Computed values

| Crystal | Space group | Functional | Unit cell volume (2 atoms) [Å³] |
|---|---|---|---|
| α-cobalt | P63/mmc | CHGNet 0.3.0 (machine-learned potential) | 21.79 |